Computed values

r2SCAN+rVV10 gives Sr4Se3S (space group Pm-3m) a magnetic moment per formula unit of 0.00 μB.

HSE06 gives AgMnSnSe₄ (space group Imma, no. 74) a total moment μ_tot of 4.00 μB per formula unit.

r2SCAN predicts that lanthanum orthotantalate (space group I4₁/a, no. 88) has a net moment per formula unit of 0.00 μB.

PBE+U predicts that KZnCrF₆ (space group Imma, no. 74) (remark: another spin order may be lower) has a magnetic moment of 3.00 μB/formula unit.

r2SCAN+rVV10 predicts that Ta₃Mo₂C₂N₃ (space group Amm2, no. 38) has a total spin moment of 0.00 μB per formula unit.

PBE gives scandium orthotantalate (space group I4₁/a, no. 88) a total spin moment of 0.00 μB per formula unit.

r2SCAN+rVV10 predicts that Cs₃TaS₄ (space group P2₁3, no. 198) has a total spin moment of 0.00 μB per formula unit.

r2SCAN gives caesium trifluoride (space group I4/mcm, no. 140) a magnetic moment of 0.00 μB per formula unit.

r2SCAN predicts that Mg2BN2Br (space group C2/c) has a net moment of 0.00 μB/formula unit.

r2SCAN+rVV10 predicts that CaYbCdSb₂ (space group Cmc2₁, no. 36) has a total magnetic moment of 0.00 μB per formula unit.

r2SCAN gives KNa₂CuO₂ (space group I4mm, no. 107) a magnetic moment of 0.00 μB per formula unit.

r2SCAN predicts that Ca₃Au₆Ga₅ (space group Immm, no. 71) has a total spin moment of 0.00 μB/formula unit.

r2SCAN predicts that CsTlTe2 (space group I-4m2) has a net magnetic moment of 0.00 μB/formula unit.

r2SCAN gives ZrTiN2 (space group R-3m) a magnetic moment per formula unit of 0.00 μB.

r2SCANh gives Ti₇GeO₁₆ (space group P1, no. 1) a total moment μ_tot of 0.00 μB per formula unit.

r2SCAN+rVV10 predicts that Al₃CrO₄(OH)₄ (space group Pm, no. 6) has a total magnetic moment per formula unit of 0.00 μB.